crystal & space group & functional & result \\
\hline
Sc3Ru2Co & P4/mmm & MACE-MPA-0 (machine-learned potential) & volume of the unit cell (Z = 1) 97.42 Å³; volume per atom 16.24 Å³ \\
scheelite-type BaMoO4 & - & DFT (PBEsol) & unit cell volume 392.0 Å³; number of atoms in the cell 24 \\
Ba2Mg3Pt2 & C2/m & DFT (PBEsol) & cell volume V 357.4 Å³; number of atoms in the cell 14 \\
Ca3MnZr4F24 & Pm-3m & DFT (r2SCAN) & unit cell volume (32 atoms) 604.5 Å³ \\
Hg2Tl6Sb & P-62m & DFT (r2SCAN) & conventional cell volume (9 atoms) 276.0 Å³ \\
TiSi2C3 & P3m1 & DFT (PBEsol) & unit cell volume (Z = 1) 64.06 Å³ \\
Mg4SSeTe2 & Cm & hybrid DFT (HSE06) & unit cell volume (16 atoms) 461.5 Å³; volume per atom 28.84 Å³ \\
RbY(SeO4)2 & P-3m1 & r²SCAN+rVV10 & cell volume 215.5 Å³; number of formula units Z 1 \\
Ca2Ge & Pnma & DFT (PBE) & unit-cell volume (Z = 4) 338.4 Å³; volume per atom 28.20 Å³ \\
BiSb2Te3 & P-3m1 & DFT (r2SCAN) & cell volume V 414.8 Å³; number of atoms in the cell 12; volume per atom 34.57 Å³ \\
PbCd2O4 & Pbam & DFT (r2SCAN) & unit cell volume (Z = 2) 187.7 Å³ \\
1T-PdSe2 & P-3m1 & hybrid DFT (HSE06) & cell volume 60.34 Å³; number of atoms in the cell 3 \\
K2CoGe2O6 & C2221 & PBE+U & unit cell volume (44 atoms) 715.9 Å³ \\
Sr3Sb2O8 & R-3m & hybrid DFT (HSE06) & volume of the unit cell (hexagonal axes) 622.8 Å³; number of formula units Z 3 \\
LuB3C3 & Pm-3n & DFT (r2SCAN) & unit-cell volume (14 atoms) 108.5 Å³; volume per atom 7.750 Å³ \\
Mg3CdZn2Se6 & P3m1 & DFT (PBE) & unit cell volume 315.1 Å³; number of atoms in the cell 12; volume per atom 26.26 Å³ \\
Ba2AlRuO6 & P-3m1 & DFT (r2SCAN) & unit-cell volume (Z = 2) 262.4 Å³ \\
V2O2Se & I4/mmm & DFT (PBEsol) & cell volume (10 atoms) 122.1 Å³ \\
RbFeVO4 & I-4 & DFT (r2SCAN) & cell volume V (Z = 2) 254.4 Å³ \\
Sc2CrRu3 & P6_3/mmc & DFT (r2SCAN) & cell volume 192.2 Å³; number of formula units Z 2; volume per atom 16.02 Å³ \\
Pt5SnSb & P4/mmm & DFT (r2SCAN) & unit cell volume 123.1 Å³; number of formula units Z 1 \\
zinc-blende GaN & F-43m & DFT (PBEsol) & volume of the conventional unit cell 90.90 Å³; number of formula units Z 4; volume per atom 11.36 Å³ \\
CaMg2NP & P4/mmm & DFT (r2SCAN) & conventional cell volume (5 atoms) 82.69 Å³ \\
Mg2Au3TaO6 & C2/m & DFT (r2SCAN) & cell volume (24 atoms) 309.1 Å³ \\